DFT results

VFe5Ni6 (C2/m) by r2SCAN → worst-axis ρ_0λ 14.2 ×10⁻¹⁶ Ω m², degree of transport spin polarisation -3 %
Y4As3Se (I4/mmm) by r2SCAN → worst-axis ρ_0λ 30.4 ×10⁻¹⁶ Ω m²
Fe6Co (R-3) by r2SCAN → worst-axis ρ_0λ 9.12 ×10⁻¹⁶ Ω m², degree of transport spin polarisation 55 %